Simulation summary

monoclinic PSe3Si2Y6 (space group C2/m); DFT (r2SCAN); intraband plasma frequency 3.13 eV; RMS Fermi velocity 7.08 ×10⁵ m/s; resistivity–mean free path product (ρλ) 36.6 ×10⁻¹⁶ Ω m²; minimum plasma frequency 2.66 eV; max. plasma freq. 3.46 eV; resistivity × MFP along the best axis 31.0 ×10⁻¹⁶ Ω m²
monoclinic Al2Ba2Se5 (space group C2/c); r²SCAN+rVV10; computed min. direct gap 3.28 eV
monoclinic Br4CsOW (space group C2); r²SCAN+U+rVV10; cell volume per atom 29.2 Å^3/atom
SrCu2(SeO3)2Cl2 (space group P21); r²SCAN+U; computed min. direct gap 2.08 eV
NiCr2O4 (space group Fd-3m); B3LYP; unit cell dimension a 8.386 Å [experiment: a = 8.32 Å (H1_1 (spinel type), diffraction)]
FeMo2Te4 (space group P1); r²SCAN+rVV10; bulk modulus B0 41 GPa
tetragonal IrO6RhSn (space group P4_2nm), 193Ir Mössbauer spectroscopy; DFT (r2SCAN); δ(Ir) relative to metallic Ir -0.51 mm/s
trigonal silicon disulfide (space group P3_221); HISS; lowest ω_opt(Γ) (< 0 if imaginary) 63.92 cm-1
trigonal BaGa2MgPd2 (space group P-3m1); DFT (r2SCAN); shear modulus 28.1 GPa; Young's modulus (Y) 73.3 GPa; Poisson ratio 0.31; theoretical density 6.50 g/cm^3; bulk modulus B 61.8 GPa; universal anisotropy index (5G_V/GR + KV/KR − 6) 1.3
monoclinic Ba2Ir3O12Sb (space group C2); DFT (r2SCAN); largest local spin moment inside an integration sphere 0.65 Bohr magnetons
rhombohedral Mg4N8Nb3Zr (space group R-3m), Pb at the Nb position (PbNb), 1/6 substitution; DFT (r2SCAN); unit cell dimension a 6.280 Å; c-axis lattice parameter 15.43 Å; ⟨dNN⟩ (dopant site, 6-fold coordination) 2.302 Å; per-atom volume change ΔV/V0 3.090 %
orthorhombic KNa2P (space group Pmmn), (010) surface plane, slab thickness = 16.0 Å; DFT (r2SCAN); CBM depth below vacuum 1.91 eV
triclinic C10H18N8NiO2 (space group P-1); r²SCAN+rVV10; single-crystal elastic constant C24 7.3 GPa; single-crystal elastic constant C25 -3.5 GPa; single-crystal elastic constant C26 -4.3 GPa; single-crystal elastic constant C34 -0.8 GPa; single-crystal elastic constant C35 1.9 GPa; single-crystal elastic constant C36 -0.7 GPa
rhombohedral Ag3Mn3S8Ti (space group R-3m); DFT (r2SCAN); rms vibrational amplitude of silver along a single axis at T = 298 K 0.151 Å; rms vibrational amplitude of manganese along a single axis at T = 298 K 0.106 Å; rms vibrational amplitude of titanium along a single axis at T = 298 K 0.175 Å; rms vibrational amplitude of sulfur along a single axis at T = 298 K 0.121 Å
tetragonal Au2HfZr (space group P4mm), neutral Zr vacancy defect (VZr), zirconium-rich environment; DFT (r2SCAN) (remark: ends as Au on Zr's site beside a vacancy of Au); unrelaxed defect formation energy 3.98 eV; ΔM_net 0.0 Bohr magnetons
orthorhombic CoFe2Pd3 (space group Cmmm); DFT (r2SCAN); intraband plasma frequency 6.02 eV; RMS Fermi velocity 5.61 ×10⁵ m/s; resistivity–mean free path product (ρλ) 10.7 ×10⁻¹⁶ Ω m²; minimum plasma frequency 5.76 eV; max. plasma freq. 6.44 eV; resistivity × MFP along the best axis 9.38 ×10⁻¹⁶ Ω m²
L10 IrMn, Si in dilute solid solution; DFT (r2SCAN) (remark: it replaces Mn; with a chemical potential of -0.91 eV for the replaced atom); dissolution energy from the elemental solute -1.07 eV
tetragonal Al2BaTe4 (space group P4/nbm), Al vacancy defect (VAl), Wyckoff position 2d (0.75, 0.25, 0.5), growth conditions most favorable for the defect; r²SCAN+rVV10 with HSE06 band edges; defect formation energy of the +1 charge state for EF at the valence band edge 1.28 eV; defect formation energy of the 0 charge state for EF at the valence band edge 2.08 eV; defect formation energy of the -1 charge state for EF at the valence band edge 3.19 eV; defect formation energy of the -2 charge state for EF at the valence band edge 4.40 eV; defect formation energy of the -3 charge state for EF at the valence band edge 6.32 eV
Sr5As3H (space group P63/mcm), (0001) surface, ending in half a plane of Sr2H over Sr3As3, from the bulk band edges; hybrid DFT (HSE06); surface ionisation energy 2.35 eV
orthorhombic BaGe3Pd2 (space group Cmcm); DFT (r2SCAN); ε2 at 0.5 eV excluding the intraband (Drude) term 66; ε2 at 0.75 eV excluding the intraband (Drude) term 58; ε2 at 1 eV excluding the intraband (Drude) term 42; ε2 at 1.25 eV excluding the intraband (Drude) term 28; ε2 at 1.5 eV excluding the intraband (Drude) term 21; ε2 at 2 eV excluding the intraband (Drude) term 13
monoclinic RuSb6Y3 (space group P2_1); r²SCAN+rVV10; computed electronic band gap 0.00 eV
Hf5Se9Te (space group P3m1), +1% biaxial strain in the (0001) plane; rev-vdW-DF2; computed electronic band gap 0.00 eV
triclinic Ag2BaSSe3Ti (space group P1); r²SCAN+rVV10 and r²SCAN; strongest IR peak position 415 cm-1; intensity of the strongest IR band 797 km/mol; total IR intensity 2125 km/mol; highest polar longitudinal optical phonon frequency 444 cm-1
hexagonal HfPd2Zn (space group P6_3/mmc); PET-MAD-S 1.6 (machine-learned potential); lowest ω_opt(Γ) (< 0 if imaginary) 71.66 cm-1
ScCo2NiC (space group P4/mmm), neutral C vacancy, 30-atom cell; hybrid DFT (HSE06); electronic DOS in a window of about ±0.4 eV centered on the Fermi energy 0.287 states/eV per atom
cubic La2PdRu (space group Fm-3m); DFT (PBEsol); ΔHf -0.37 eV/atom
TiO(20-1) (C2/m) grown on MgSiAs2(001) (I-42d); r²SCAN+rVV10; shortest film–substrate distance 2.23 Å; dipole-induced potential shift at the interface -2.32 eV
orthorhombic TaTiW4 (space group Cmmm); DFT (r2SCAN); Vzz(Ti) 0.65 ×10²¹ V/m²; asymmetry parameter of the electric field gradient at Ti 0.13; modulus of the titanium nuclear quadrupole coupling e²Qq/h 3.88 MHz; Ti NQR frequency ν_NQR (highest line) 0.829 MHz; Vzz(Ta) -1.81 ×10²¹ V/m²; asymmetry parameter of the electric field gradient at Ta 0.87
tetragonal CsMg4P3 (space group P4/mmm); r²SCAN+rVV10; mh (∥ ab) 1.9 m₀; mh* along c 0.91 m₀
monoclinic MgNiO6Si2 (space group C2/c), 600 K; r²SCAN+U; 50% thermal conductivity accumulation frequency 102 cm-1; 90% thermal conductivity accumulation frequency 316 cm-1
monoclinic BSe3Sr (space group P2_1/c); r²SCAN+rVV10; modulus of the boron nuclear quadrupole coupling e²Qq/h 2.18 MHz; B NQR frequency ν_NQR (highest line) 1.12 MHz
orthorhombic Ba2CF2O3 (space group Pbcn), 300 K; DFT (r2SCAN); 50% thermal conductivity accumulation frequency 42 cm-1; 90% thermal conductivity accumulation frequency 106 cm-1